Calculated properties

formula & symmetry & system & method & remark & result \\
\hline
monoclinic CrMgBaF$_{7}$ & P2$_{1}$/c & - & HSE06 & - & ε$_{∞}$ 2.31; refractive index (RI) 1.52; birefringence 0.014; optical reflectivity at photon energies below E$_{g}$ 0.043; electronic contribution to the polarizability 9.36 Å³ per formula unit \\
chalcopyrite-type LiPN$_{2}$ & - & - & r²SCAN & - & phosphorus 3p occupation number per atom 1.5; occupied P 3p band center relative to the valence band maximum -6.33 eV; nitrogen 2p occupation number per atom 4.5; occupied N 2p band center relative to the valence band maximum -2.94 eV \\
rhombohedral Co$_{2}$CdRbBr$_{8}$ & R$\bar{3}$ & - & HSE06 & - & calculated energy gap 0.17 eV \\
tetragonal PtTiBa & P4/nmm & (1 0 1) surface plane, 11.6 Å film & HSE06 & - & calculated energy gap 0.00 eV \\
amorphous Fe81B12Ni7 & - & - & r²SCAN & a learned potential made the glass & density 7.54 g cm⁻³ \\
orthorhombic calcium selenogallate (CaGa$_{2}$Se$_{4}$) & Fddd & Ga-on-Ca antisite defect ($\mathrm{Ga_{Ca}}$), site 8a at 0.12 0.12 0.12 & DD-RSH-CAM & - & (+1/0) thermodynamic transition level above the valence band edge 1.27 eV; (+1/0) thermodynamic transition level below the conduction band edge 2.26 eV; (0/-1) thermodynamic transition level above the valence band edge 1.31 eV; (0/-1) thermodynamic transition level below the conduction band edge 2.23 eV \\
monoclinic Nb$_{4}$TiHf & C2/m & 2 + 2 superlattice & PBEsol & - & formation enthalpy 0.05 eV per atom \\
tetragonal ruthenium dioxide (RuO$_{2}$) & P4$_{2}$/mnm & C at the O position ($\mathrm{C_{O}}$), 1 in 16 & optB88-vdW & - & D(E) averaged from about 0.4 eV below to about 0.4 eV above E$_{F}$ 0.693 states/eV per atom \\
monoclinic Ce$_{2}$LaRb$_{3}$Te$_{6}$ & C2/m & - & r2SCAN+rVV10 shifted to the HSE06 gap & - & long-wavelength refractive index 2.23; ε$_{∞}$ 4.95; refractive index at 589 nm 2.34; long-wavelength birefringence 0.117; optical birefringence at 589 nm 0.152; direct absorption edge (α = 1 μm⁻¹) 3.59 eV \\
tetragonal Al$_{4}$C$_{2}$SeS & I$\bar{4}$ & Co at the Al position ($\mathrm{Co_{Al}}$) & r2SCAN with HSE06 band edges & - & number of unpaired electrons per defect of charge +2 2; number of unpaired electrons per defect of charge +1 3; number of unpaired electrons per defect of charge 0 4; number of unpaired electrons per defect of charge -1 3 \\
orthorhombic NiCoP$_{4}$ & P2$_{1}$2$_{1}$2 & - & PBEsol & - & V/N 13.1 A^3/atom \\
tetragonal ZnCsF$_{4}$ & P4/mmm & - & r²SCAN & - & surface energy weighted by Wulff facet area fractions 0.27 J m-2; fractional area of the dominant set of symmetry-equivalent faces on the Wulff polyhedron 33 %; flatness of the equilibrium crystal shape 1.11; elongation of the equilibrium crystal shape 1; sphericity of the equilibrium crystal shape 0.92; ΔE$_{f}$ (5 nm particle) -2.322 eV per atom \\